First-principles data

* Ag4Pd3 (110) surface (space group #71): RPBE (remark: on (110), next to Ag and Pd) Ea(O2(g) dissociative adsorption, RPBE) 0.86 eV, dissociative chemisorption energy of O2 with fragments on neighbouring sites at the RPBE level -0.07 eV, transition-state energy ETS for dissociative adsorption of O2 with the RPBE functional 0.86 eV